First-principles data

Crystal & Space group & Theory & Remark & Result \\
\hline
Pd2Bi & P-62m & DFT (PBEsol) & - & unit-cell volume (Z = 3) 164.3 Å³ \\
ScPb$_2$SbO$_6$ & Fm$\bar{3}$m & DFT (PBEsol) & - & unit-cell volume (40 atoms) 526.6 Å³ \\
SrSc$_2$Te$_4$ & P2/c & r2SCAN+rVV10 & - & unit-cell volume 467.7 Å³; number of formula units Z 2 \\
NbSeS & P321 & rev-vdW-DF2 & - & unit-cell volume 894.6 Å³; number of atoms in the cell 42; volume per atom 21.30 Å³ \\
Pd$_{10}$ZnAg & C2/m & DFT (PBEsol) & - & unit-cell volume 350.2 Å³; number of formula units Z 2 \\
Sc$_5$AlN$_6$ & Cm & DFT (PBEsol) & - & unit-cell volume 303.7 Å³; number of atoms in the cell 24 \\
CaB4O7 & Pmn21 & DFT (r2SCAN) & - & unit-cell volume (24 atoms) 193.7 Å³ \\
CoVN$_2$ & R$\bar{3}$m & MACE-MPA-0 (machine-learned potential) & - & unit-cell volume (hexagonal axes) 98.96 Å³; number of formula units Z 3 \\
Pr$_2$Cd$_3$Sb$_4$ & P6$_3$mc & r2SCAN+rVV10 & - & unit-cell volume 560.7 Å³; number of formula units Z 2 \\
In$_3$Ga$_4$Sb$_4$As$_3$ & R3m & SevenNet-l3i5 (machine-learned potential) & - & unit-cell volume (hexagonal axes, Z = 3) 1256 Å³; volume per atom 29.90 Å³ \\
MgScTi$_4$Ni$_6$ & I4/mmm & MACE-MPA-0 (machine-learned potential) & - & unit-cell volume 342.6 Å³; number of formula units Z 2 \\
Ru$_4$CoPtAl$_6$ & P4/mmm & PET-OMat-S (machine-learned potential) & - & unit-cell volume (Z = 1) 161.2 Å³ \\
Zn$_2$Pt$_3$O$_8$ & C2/m & r2SCAN+U & - & unit-cell volume (26 atoms) 300.6 Å³; volume per atom 11.56 Å³ \\
HfNbB$_4$ & P6/mmm & WC & - & unit-cell volume (6 atoms) 56.80 Å³ \\
BaScO$_3$ & Pm$\bar{3}$m & hybrid DFT (HSE06) & - & unit-cell volume 72.70 Å³; number of atoms in the cell 5 \\
CoIrGe$_4$ & P4/mmm & DFT (r2SCAN) & - & unit-cell volume 95.58 Å³; number of formula units Z 1; volume per atom 15.93 Å³ \\
PbZnO$_2$ & Pmma & rev-vdW-DF2 & - & unit-cell volume 146.0 Å³; number of atoms in the cell 8 \\
Pb$_3$Sn$_3$S$_4$Se$_2$ & P3m1 & PET-OMat-S (machine-learned potential) & - & unit-cell volume (Z = 1) 323.8 Å³; volume per atom 26.99 Å³ \\
wurtzite-derived Mg$_2$SbN$_3$ & Cmc2$_1$ & r2SCAN+rVV10 & - & unit-cell volume (24 atoms) 321.8 Å³ \\
Cr$_3$InN$_4$ & Pm$\bar{3}$m & DFT (PBE) & not the ground state & unit-cell volume (Z = 1) 82.08 Å³ \\
CoNi$_7$Si$_2$Ge$_2$ & Pm & PET-OMat-S (machine-learned potential) & - & unit-cell volume (12 atoms) 136.8 Å³; volume per atom 11.40 Å³ \\
Zr$_6$ScGa$_2$N$_3$ & C2/m & MACE-MPA-0 (machine-learned potential) & - & unit-cell volume (Z = 2) 402.5 Å³ \\
magnesium silicon nitride (MgSiN$_2$) & R3m & PET-MAD-S 1.6 (machine-learned potential) & - & unit-cell volume (hexagonal axes) 129.5 Å³; number of formula units Z 3 \\
Hf$_2$TiS$_6$ & C2/m & PET-MAD-S 1.6+D3(BJ) (machine-learned potential) & - & unit-cell volume 381.4 Å³; number of formula units Z 2 \\
HgZnSeTe & P3m1 & DFT (r2SCAN) & - & unit-cell volume 116.0 Å³; number of formula units Z 1 \\
α-lithium aluminate & R$\bar{3}$m & rigid-ion Morse (force field) & - & unit-cell volume (hexagonal axes) 95.34 Å³; number of formula units Z 3; volume per atom 7.945 Å³ \\
Y$_2$PdAuAl$_4$ & Amm2 & PET-MAD-S 1.6 (machine-learned potential) & - & unit-cell volume 306.2 Å³; number of formula units Z 2 \\
Fe$_3$In$_3$Si$_2$ & P$\bar{1}$ & DFT (r2SCAN) & - & unit-cell volume (Z = 2) 261.3 Å³; volume per atom 16.33 Å³ \\
CaLaIrCu & P3m1 & PET-OMat-S (machine-learned potential) & - & unit-cell volume 98.93 Å³; number of formula units Z 1 \\
Ga$_2$ZnSnO$_6$ & P$\bar{6}$m2 & MACE-MPA-0 (machine-learned potential) & - & unit-cell volume (Z = 1) 120.1 Å³ \\
RbKCaPbO$_4$ & P2/m & SevenNet-l3i5 (machine-learned potential) & - & unit-cell volume (Z = 1) 136.4 Å³ \\
AsTeO$_4$Br & P2$_1$ & r2SCAN+rVV10 & - & unit-cell volume (Z = 4) 467.9 Å³ \\